DFT results

r2SCAN+rVV10 run on KTi3Bi5 (space group P6/mmm) finished: magnitude of the Ti quadrupole coupling constant = 36.2 MHz, highest nuclear quadrupole resonance frequency of titanium = 7.61 MHz
PET-OMat-S (machine-learned potential) run on Mg5Pt3 (space group P-1), neutral vacancy on the Mg sublattice (site 3 of 3), 32-atom cell, Pt-rich growth conditions finished: formation enthalpy = 0.9 eV